Computed values

## SiO2 in Cmcm
DFT-r2SCAN results
elastic modulus c11: 227 GPa
elastic modulus c12: 97.0 GPa
elastic modulus c13: 57.9 GPa
elastic modulus c22: 173 GPa
elastic modulus c23: 104 GPa
elastic modulus c33: 214 GPa

## K2BeF4 in Pnma
DFT-r2SCAN results
root-mean-square displacement of fluorine atoms along a at 298 K: 0.139 Å
root mean square displacement (RMSD) of F along the crystallographic b axis at 298 K: 0.162 Å
r.m.s. amplitude of thermal vibration of F along the c-axis at T = 298 K: 0.156 Å

## orthorhombic calcium scandium oxide Ca2ScO3 in Immm, orthorhombic
rSCAN results
density of electronic states g(E) within roughly 0.2 eV on either side of the Fermi level: 0.278 states/eV per atom

## hexagonal Nb-Mn-Ru compound Nb2MnRu3 in P63/mmc, hexagonal
DFT-r2SCAN results
electric field gradient Vzz at Nb: -0.96 ×10²¹ V/m²
η of the EFG at Nb: 0.09
absolute value of the nuclear quadrupole coupling constant of niobium: 7.45 MHz
highest-frequency Nb NQR line: 1.24 MHz
electric field gradient Vzz at Mn: -3.19 ×10²¹ V/m²
η of the EFG at Mn: 0.05

## half-Heusler TbNiSb in F-43m, holes
DFT-HSE06 results
thermopower at 300 K for a doping level of 1e+18 cm⁻³: 446 uV/K
thermopower at 300 K for a doping level of 1e+19 cm⁻³: 253 uV/K
thermopower at 300 K for a doping level of 1e+20 cm⁻³: 92 uV/K
thermopower at 300 K for a doping level of 1e+21 cm⁻³: 24 uV/K

## tetragonal Ca-Pd-Bi compound Ca2Pd3Bi4 in I4/mmm, tetragonal
r2SCAN+rVV10 results
plasma frequency: 3.78 eV
RMS Fermi velocity: 5.82 ×10⁵ m/s
ρ·λ: 21.9 ×10⁻¹⁶ Ω m²
lowest Drude plasma frequency: 1.43 eV
largest intraband plasma frequency: 4.52 eV
resistivity scaling figure of merit ρλ for the best axis: 15.6 ×10⁻¹⁶ Ω m²

## cubic potassium lithium lutetium chloride K2LiLuCl6 in Fm-3m, cubic
r2SCAN+rVV10 results
average K Bader charge: 0.90 e
average Li Bader charge: 0.91 e
average Lu Bader charge: 2.12 e
average Cl Bader charge: -0.80 e

## C8H10Cl6Mo2O5S in P-1
r2SCAN+rVV10 results
dNN(H–C): 1.08 Å
shortest C–C bond length: 1.38 Å
dNN(O–S): 1.45 Å
dNN(C–O): 1.47 Å
dNN(Mo–O): 1.65 Å
dNN(Mo–Cl): 2.33 Å